First-principles data

With r2SCAN+U, we obtain for NaIn2NpBr6 [R3] a bromine 4p occupation number per atom of 5.4 and a VBM-referenced center of mass of the occupied Br 4p partial DOS of -2.46 eV.

With r²SCAN, we obtain for Sr3Pd2Si4 [C2/m] a principal component of the electric field gradient at the palladium site of -10.5 ×10²¹ V/m², a quadrupole asymmetry parameter for palladium of 0.48, a size of the Pd NMR quadrupolar coupling CQ of 168 MHz and a highest Pd NQR frequency of 48.3 MHz.

Calculations on Na3Sc3SnO8 [R-3m] with r²SCAN yield a principal component of the electric field gradient at the sodium site of -0.77 ×10²¹ V/m², a quadrupole asymmetry parameter for sodium of 0.68, a size of the Na NMR quadrupolar coupling CQ of 1.93 MHz, a highest Na NQR frequency of 1.03 MHz, a principal component of the electric field gradient at the scandium site of 3.23 ×10²¹ V/m² and a quadrupole asymmetry parameter for scandium of 0.08.

Calculations on La4AgSnO [Cmcm] with r²SCAN yield a spectral width of the indefinite-permittivity range of 0.00 eV and a ⟨ε2^inter⟩ (800–2500 nm) of 32.

Calculations on In2B2AsBi3 [C2] with PBEsol yield a near-Fermi-level density of states (DOS, window half-width ≈ 0.2 eV) of 0.049 states/eV per atom, a Hill-averaged shear modulus GH of 29.78 GPa, a Hill-averaged Young's modulus of 76.39 GPa, a Poisson's ratio (Voigt–Reuss–Hill average) of 0.283, a polycrystalline longitudinal sound velocity of 3.558 km s⁻¹ and a polycrystalline shear wave velocity of 1.958 km s⁻¹.

Calculations on Rb2NaInAs2 [Ibam] with r2SCAN+rVV10 yield a bulk modulus B0 of 24 GPa.

Calculations on Na3MnNp2Se6 [C2/m] with r2SCAN+rVV10 yield an energy of cohesion of 4.25 eV per atom and a theoretical density of 5.96 g/cc.

With r2SCAN+rVV10, we obtain for C12H24Cl2CuMn2N4O8 [P-1] an E_above_hull of 115 meV atom⁻¹, an energy of cohesion of 4.46 eV per atom and a theoretical density of 1.97 g/cc.